{"compound": "BaCo6As4", "space_group": "I4/mmm, #139", "method": "DFT (r2SCAN)", "CIE L*": 74, "colour parameter a*": 3, "b*": 7, "CIELAB chroma C*": 8}